DFT results

When a random alloy of NiTa0.5Sb1.5O6 (P42/mnm) is calculated with r²SCAN+U, the mean absolute spin magnetic moment within Ni atomic spheres is 1.71 μB.